DFT results

Compound	Symmetry	Case	Method	Theoretical forbidden gap width at the crystal surface [eV]
rhombohedral Mn3 O7 Zn1(10-14)	R-3, No. 148	top layer O, then O and Mn	r2SCAN+U	1.05